DFT results

With r²SCAN+rVV10, we obtain for ordered Rb0.5K1.5AgBi (Pm) an energy separation between the two highest valence bands of 0.17 eV.

With r²SCAN+rVV10, we obtain for KSbCl6 (C2/c) an energy separation between the two highest valence bands of 0.00 eV.

With DFT (r2SCAN), we obtain for NaTbF4 (I41/amd) an energy separation between the two highest valence bands of 0.10 eV.

With DFT (r2SCAN), we obtain for KMgHBr2 (P4/mmm) an energy separation between the two highest valence bands of 0.66 eV.